DFT results

Compound  Space group  Method  Mean phonon frequency (Ag) [cm-1]  Mean phonon frequency (Mn) [cm-1]  Mean phonon frequency (Al) [cm-1]  Mean phonon frequency (Se) [cm-1]
tetragonal AlMnAg2Se4  I-4, #82  r2SCAN+rVV10  80  175  297  142